First-principles data

compound & space group & theory & remark & result \\
\hline
HfTaN2 & P-6m2 & GGA-PBE & - & unit-cell volume 44.88 Å³; number of formula units Z 1; volume per atom 11.22 Å³ \\
MoNiAl2 & P4mm & LDA & - & unit-cell volume (4 atoms) 54.21 Å³ \\
CaSnO2 & P4mm & rev-vdW-DF2 & - & unit-cell volume (Z = 1) 70.07 Å³ \\
TaVSe5 & I4mm & GGA-PBEsol & - & unit-cell volume 507.4 Å³; number of formula units Z 2; volume per atom 36.24 Å³ \\
ZnAlAsSe & R3m & HSE & - & unit-cell volume (hexagonal axes) 276.1 Å³; number of atoms in the cell 12; volume per atom 23.01 Å³ \\
Cu2InBSe4 & I-42m & r²SCAN & - & unit-cell volume (16 atoms) 325.8 Å³; volume per atom 20.36 Å³ \\
xenotime YbPO4 & - & r²SCAN+D3 & - & unit-cell volume (Z = 4) 275.5 Å³ \\
Mn2Pb3Se2Te3 & R3m & revPBE0 & not the ground state & unit-cell volume (hexagonal axes) 878.0 Å³; number of atoms in the cell 30; volume per atom 29.27 Å³ \\
Li2Si2O5 & Aem2 & r²SCAN & - & unit-cell volume 414.4 Å³; number of atoms in the cell 36 \\
Nb3WMo3 & Fmm2 & MACE-MPA-0 (machine-learned potential) & - & unit-cell volume (28 atoms) 468.9 Å³ \\
Ca2Zr2Ni3O8 & I4/mmm & MACE-MPA-0 (machine-learned potential) & - & unit-cell volume (30 atoms) 381.2 Å³; volume per atom 12.71 Å³ \\
V5Mo7 & C2/m & GGA-PBEsol & - & unit-cell volume 342.3 Å³; number of atoms in the cell 24; volume per atom 14.26 Å³ \\
PuSi2 & P6/mmm & r²SCAN & - & unit-cell volume (3 atoms) 56.34 Å³ \\
In5GaN5As & P3m1 & GGA-PBEsol & - & unit-cell volume 197.5 Å³; number of atoms in the cell 12 \\
YMoN3 & P21/m & HSE & - & unit-cell volume (10 atoms) 152.1 Å³; volume per atom 15.21 Å³ \\
VNi2 & I4/mmm & GGA-PBEsol & doubtful: it relaxed to a cell whose proportions differ from the given one's by over 8% & unit-cell volume (6 atoms) 67.05 Å³; volume per atom 11.18 Å³ \\
Ba3WS6 & Fm-3m & r²SCAN & - & unit-cell volume 1162 Å³; number of atoms in the cell 40 \\
L12 Pt3Mn & - & GGA-PBE & - & unit-cell volume 60.53 Å³; number of formula units Z 1 \\
fergusonite LaNbO4 & C2/c & r²SCAN+rVV10 & - & unit-cell volume (24 atoms) 330.5 Å³; volume per atom 13.77 Å³ \\
GeSi4 & I-4m2 & HSE & - & unit-cell volume 412.1 Å³; number of formula units Z 4; volume per atom 20.60 Å³ \\
KTlTeCl6 & P42/mmc & PET-OMat-S (machine-learned potential) & - & unit-cell volume (18 atoms) 559.8 Å³; volume per atom 31.10 Å³ \\
Hf3Ti3N4O6 & Cm & SevenNet-l3i5+D3(BJ) (machine-learned potential) & - & unit-cell volume 406.7 Å³; number of formula units Z 2 \\
Ta8InSn & R-3m & r²SCAN & - & unit-cell volume (hexagonal axes, Z = 3) 559.5 Å³; volume per atom 18.65 Å³ \\
LaScO3 & I4/mcm & GGA-PBE & - & unit-cell volume (20 atoms) 268.1 Å³ \\
BeCdO2 & Pmn21 & PBEsol+D3(BJ)-ATM & - & unit-cell volume (Z = 2) 80.00 Å³ \\
Ta2MnRh9 & P4/mmm & r²SCAN & - & unit-cell volume 170.8 Å³; number of atoms in the cell 12 \\
BiNbO4 & P-4m2 & SevenNet-0 (machine-learned potential) & - & unit-cell volume 77.08 Å³; number of atoms in the cell 6 \\
Mg4RhPd2 & Cmmm & r²SCAN & - & unit-cell volume 243.7 Å³; number of formula units Z 2 \\
Ni2Pd3Pt5 & P4/mmm & r²SCAN & - & unit-cell volume 143.3 Å³; number of atoms in the cell 10 \\
KNa2BN2 & I4/mmm & r²SCAN & - & unit-cell volume (Z = 2) 181.8 Å³ \\
ZrTa2Tc2Os & P-3m1 & r²SCAN & - & unit-cell volume (6 atoms) 98.58 Å³ \\
orthorhombic MnNiGe & - & r²SCAN & - & unit-cell volume (12 atoms) 158.4 Å³ \\